## C16H30Si2 (P-1, No. 2), at 2 GPa
r²SCAN+D3(BJ) results
remark: doubtful: two programs disagree under rVV10
harmonic mean of the directional hole effective masses: 2.556 m_0

## γ-GaSe, nitrogen substituting for selenium, site 3a at 0 0 0.29
r²SCAN+rVV10 with HSE06 band edges results
trap level Et − Ev (-/0): 0.07 eV
trap depth Ec − Et (-/0): 1.77 eV